Simulation summary

1. Sr3Ag2Au3 (space group Cmcm): r²SCAN energy above hull 18 meV/atom, cohesive energy 3.29 eV/atom, states at Fermi level 0.28 per eV per atom, unenhanced Sommerfeld coefficient 5.28 mJ/(mol K²), density 8.44 g/cm³, formation energy with spin-orbit coupling -0.617 eV/atom
2. ordered Ba0.5Ca0.5MgGa (space group P-3m1): r²SCAN energy above hull 32 meV/atom, cohesive energy 2.55 eV/atom, states at Fermi level 0.51 per eV per atom, unenhanced Sommerfeld coefficient 3.60 mJ/(mol K²), density 3.59 g/cm³
3. ZnCoAs (space group P4/nmm): r²SCAN energy above hull 33 meV/atom, cohesive energy 3.17 eV/atom, states at Fermi level 0.36 per eV per atom, unenhanced Sommerfeld coefficient 2.55 mJ/(mol K²), density 7.81 g/cm³
4. SnRu2Mg2 (space group P4/mbm): r²SCAN energy above hull 86 meV/atom, cohesive energy 3.94 eV/atom, states at Fermi level 0.56 per eV per atom, unenhanced Sommerfeld coefficient 6.60 mJ/(mol K²), density 6.72 g/cm³, formation energy with spin-orbit coupling -0.088 eV/atom
5. ordered CoGa0.5Al0.5 (space group Fm-3m): PBEsol lowest optical phonon at the zone centre (negative if imaginary) 229.2 cm⁻¹, mean linear thermal expansion coefficient at 300 K 10.23 10⁻⁶/K, mean Grüneisen parameter at 300 K 1.845, heat capacity at constant pressure at 300 K 46.00 J/(mol K), entropy at 298.15 K 50.10 J/(mol K)
6. Zn11Dy3 (space group Immm): r²SCAN energy above hull 0.0 meV/atom, states at Fermi level 0.41 per eV per atom, unenhanced Sommerfeld coefficient 13.4 mJ/(mol K²), density 8.28 g/cm³
7. A15 SnMo3 (space group Pm-3n): PBEsol+DMFT electronic heat capacity coefficient γ 6.516 mJ/(mol K²)
8. AlPdCsF6 (space group Pnma): r²SCAN vibrational entropy (50 K) 35.1 J/(mol K), vibrational entropy (100 K) 86.4 J/(mol K), vibrational entropy (200 K) 175.5 J/(mol K), vibrational entropy (298 K) 244.8 J/(mol K), vibrational entropy (600 K) 386.1 J/(mol K), vibrational entropy (1000 K) 496.8 J/(mol K)